Calculated properties

With r2SCAN, we obtain for trigonal CsRbRuF6 in P312, trigonal a volume of 23.0 Å³ per atom. With r2SCAN+rVV10, we obtain for tetragonal RbKMg2As2 in P4mm, tetragonal a volume of 27.3 Å³ per atom.